Computed values

According to DFT (PBEsol), Ir3Fe3Pd in Cmcm has a unit cell volume (Z = 4) of 363.0 Å³.